First-principles data

Crystal; Space group; Functional; Remark; Result
Cs2HfF6 (caesium hexafluorohafnate); Fm-3m, No. 225; LDA; -; "volume of the conventional unit cell 671.9 Å³; number of atoms in the cell 36; volume per atom 18.66 Å³"
caesium silver bismuth chloride double perovskite; -; GGA-PBEsol; -; "volume of the conventional unit cell (40 atoms) 1216 Å³; volume per atom 30.41 Å³"
CdB2O4 (cadmium metaborate); Cccm, No. 66; GGA-PBEsol; -; "volume of the conventional unit cell (28 atoms) 261.9 Å³; volume per atom 9.354 Å³"
RbKNb2O6; P4/mmm; r²SCAN; -; "volume of the conventional unit cell 129.8 Å³; number of formula units Z 1"
MgPb4Se2S3; Imm2, No. 44; GGA-PBEsol; -; "volume of the conventional unit cell (20 atoms) 506.5 Å³; volume per atom 25.33 Å³"
NaMgPtSi; P6_3mc, No. 186; r²SCAN; -; volume of the conventional unit cell (8 atoms) 154.2 Å³
NaCu3O2; R-3m, No. 166; SevenNet-l3i5 (machine-learned potential); -; volume of the conventional unit cell (hexagonal axes, 18 atoms) 269.8 Å³
CaHN; Ama2, No. 40; r²SCAN; -; "volume of the conventional unit cell 131.9 Å³; number of atoms in the cell 12"
SiGe; P6_3/mmc, No. 194; r²SCAN; -; "volume of the conventional unit cell 71.08 Å³; number of atoms in the cell 4"
CaTiF6 (calcium fluorotitanate); Fm-3m, No. 225; PET-MAD-S 1.6 (machine-learned potential); -; "volume of the conventional unit cell 559.5 Å³; number of formula units Z 4"
RbMnSb; P4/nmm, No. 129; GGA-PBEsol; -; "volume of the conventional unit cell 178.5 Å³; number of formula units Z 2"
MgPt2Cd; I4/mmm, No. 139; MACE-MPA-0 (machine-learned potential); -; "volume of the conventional unit cell 134.1 Å³; number of formula units Z 2"
BeGa2GeN4; Pmn21; r2SCAN+rVV10; -; "volume of the conventional unit cell 164.2 Å³; number of atoms in the cell 16"
KAgC2; P4/mmm, No. 123; r²SCAN; -; "volume of the conventional unit cell (Z = 1) 95.77 Å³; volume per atom 23.94 Å³"
chalcopyrite MgSiN2; I-42d; r2SCANh; -; "volume of the conventional unit cell 167.8 Å³; number of atoms in the cell 16; volume per atom 10.49 Å³"
Cu2HgSiTe4; I-42m, No. 121; HSE06+D3; -; "volume of the conventional unit cell 427.4 Å³; number of formula units Z 2"
CoIrAl6; P-6m2, No. 187; r²SCAN; -; volume of the conventional unit cell (8 atoms) 116.8 Å³
Ti2RhPtIn2; P-6m2, No. 187; SevenNet-l3i5 (machine-learned potential); -; volume of the conventional unit cell (Z = 1) 104.7 Å³
S; P3221; rev-vdW-DF2; -; volume of the conventional unit cell (9 atoms) 212.7 Å³
YTa5Ru4; P4/mmm, No. 123; GGA-PBEsol; -; "volume of the conventional unit cell (Z = 1) 167.6 Å³; volume per atom 16.76 Å³"
InBi; F-43m; optPBE-vdW; -; volume of the conventional unit cell (8 atoms) 324.4 Å³
VCl3 (vanadium trichloride); R-3, No. 148; PBE+D3(BJ); -; "volume of the conventional unit cell (hexagonal axes) 526.5 Å³; number of formula units Z 6"
TlCuO; Pmmm, No. 47; GGA-PBE; -; volume of the conventional unit cell (Z = 1) 58.92 Å³
WZrMo2Se8; Pmm2, No. 25; GFN1-xTB (tight binding); doubtful: it relaxed to a cell whose proportions differ from the given one's by over 8%; volume of the conventional unit cell (12 atoms) 246.6 Å³